DFT results

* BeS (beryllium sulfide) (P-3m1): HSE06+D3 cell volume 63.12 Å³, number of formula units Z 2
* Pr4YAu2Bi (I4/mcm): r2SCAN+rVV10 volume of the conventional unit cell (Z = 4) 936.0 Å³
* ZrOTe (P4/nmm): HISS+SOC volume of the conventional unit cell 121.9 Å³, number of atoms in the cell 6
* Pb4Sn4S4Te3Se (R3m): PET-OMat-S (machine-learned potential) unit-cell volume (hexagonal axes, 48 atoms) 1422 Å³
* Y2CoZnC (P4/mmm): DFT-PBEsol cell volume V (5 atoms) 87.00 Å³
* MnNbO3 (Im-3): DFT-r2SCAN volume of the conventional unit cell (40 atoms) 461.2 Å³
* WOBr4 (tungsten oxytetrabromide) (I4): rev-vdW-DF2 volume of the conventional unit cell (12 atoms) 314.1 Å³
* Fe2O3 (R-3c): SevenNet-0 (machine-learned potential) unit cell volume (hexagonal axes, Z = 6) 320.0 Å³
* PbBi2Te3Se (Pm): GFN1-xTB (tight binding) unit cell volume 407.0 Å³, number of formula units Z 2
* Mg3Pt5F24 (R-3): DFT-r2SCAN unit cell volume (hexagonal axes, 96 atoms) 1204 Å³, volume per atom 12.54 Å³
* Pb7Bi4Se13 (C2/m): r2SCAN0 cell volume (Z = 2) 1422 Å³
* CsC (Pnma): DFT-r2SCAN volume of the unit cell 504.3 Å³, number of atoms in the cell 16
* W2Be17 (R-3m): r2SCAN+rVV10 unit cell volume (hexagonal axes, 57 atoms) 481.1 Å³
* C13H6F5N (P-1): r2SCAN+rVV10 unit cell volume (50 atoms) 504.0 Å³
* ordered Sn0.5Ge0.5 (F-43m): DFT-r2SCAN cell volume V 230.3 Å³, number of atoms in the cell 8
* BaRhO3 (barium rhodate) (P6_3/mmc): DFT-r2SCAN cell volume (Z = 2) 143.1 Å³
* C6H18B3Cl6N3Pb3 (R3c): DFT (LDA) cell volume V (hexagonal axes) 3031 Å³, number of formula units Z 6, volume per atom 12.95 Å³
* Sc3Bi2Se (C2/m): BEEF-vdW cell volume V (12 atoms) 306.5 Å³
* SnGeSi2O8 (P3m1): DFT-PBE unit cell volume 251.0 Å³, number of atoms in the cell 12, volume per atom 20.92 Å³
* Sc2TiAl3 (Imma): DFT-r2SCAN cell volume V 436.6 Å³, number of formula units Z 4
* La2PdIn (P4/mmm): DFT-r2SCAN unit cell volume (Z = 1) 111.0 Å³
* ordered Cd0.25Zn0.75S (P3m1): DFT-PBEsol cell volume 164.1 Å³, number of atoms in the cell 8
* cubic cesium calcium chloride: PBE+D3 unit-cell volume (Z = 1) 159.9 Å³
* Pt2Ga3 (P-3m1): DFT-r2SCAN cell volume (Z = 1) 81.79 Å³, volume per atom 16.36 Å³
* CsKSnF6 (C2): SevenNet-l3i5 (machine-learned potential) conventional cell volume (Z = 2) 432.0 Å³, volume per atom 24.00 Å³
* PdPt5 (C2/m): DFT-r2SCAN unit cell volume 182.5 Å³, number of atoms in the cell 12
* Li3Au (Fm-3m): DFT-PBEsol (remark: doubtful) unit cell volume (16 atoms) 239.5 Å³
* ThPS (P4/nmm): r2SCAN+rVV10 conventional cell volume 128.3 Å³, number of atoms in the cell 6
* MoIr3Co2 (C2/m): MACE-MPA-0 (machine-learned potential) unit cell volume (Z = 2) 162.5 Å³
* MgSc (Pm-3m): DFT (LDA) cell volume (Z = 1) 43.21 Å³
* BiTe (bismuth monotelluride) (Fm-3m): DFT-HSE06 unit cell volume 265.1 Å³, number of atoms in the cell 8
* Be10O7N2 (P3m1): DFT-r2SCAN unit cell volume (19 atoms) 130.5 Å³